First-principles data

formula	symmetry	case	theory	remark	CBM depth below vacuum [eV]	measured
PdF$_{4}$	#43	(010) surface plane, terminated by a half layer of F, with a half layer of F and Pd beneath, from the bulk band edges	r2SCAN meta-GGA	The electron affinity lies outside the usual range, so it may be wrong	9.65	-
α-Sr$_{2}$Cu(BO$_{3}$)$_{2}$	-	(001) surface plane, terminated by 2 O, with SrB beneath, from the bulk band edges	r2SCAN meta-GGA	-	3.18	-
elpasolite BiNaCs2F6	-	(111) face, terminated by a half layer of Na, with CsF3 beneath, from the bulk band edges	r2SCAN meta-GGA	-	-0.25	-
SnS	#63	(001) surface plane, terminated by a half layer of SnS, with SnS beneath, from the bulk band edges	HSE06 hybrid DFT	-	4.11	SnS (Pnma): surface electron affinity = 3.65 eV (single crystal, 300 K, XPS and IPES)
KSb$_{4}$F$_{13}$	#82	(100) surface plane, F-terminated, with F, Sb and F beneath, from the bulk band edges	HSE06 hybrid DFT	-	2.58	-
AgAlSeS	#24	(101) surface plane, Se-terminated, with Al beneath, from the bulk band edges	HSE06 hybrid DFT	-	3.97	-
MgZnS$_{2}$	#156	(11$\bar{2}$0) surface plane, MgZnS$_{2}$-terminated, with MgZnS$_{2}$ beneath, from the bulk band edges	r2SCAN meta-GGA	-	3.39	-
Sr$_{2}$CaMoO$_{6}$	#59	(100) surface plane, terminated by a half layer of O, with O, Sr$_{2}$CaMoO$_{2}$, O and 2 O beneath, from the bulk band edges	HSE06 hybrid DFT	-	3.26	-
rutile NiF2	P42/mnm	(100) surface, ending in F over Ni, from the bulk band edges	r2SCAN+U	-	4.10	-
In$_{4}$As$_{3}$P	#215	(110) surface plane, In$_{2}$As$_{2}$-terminated, with In$_{2}$AsP beneath, from the bulk band edges	r2SCAN+rVV10	-	4.81	-
BaMnFeF7	P21/c	(10-2) surface, ending in F over F, F and F, from the bulk band edges	r2SCAN+U	-	4.65	-
Sr$_{2}$FeTaO$_{6}$	#14	(001) surface plane, Sr$_{2}$O$_{2}$-terminated, with 2 O beneath, from the bulk band edges	HSE06 hybrid DFT	-	1.01	-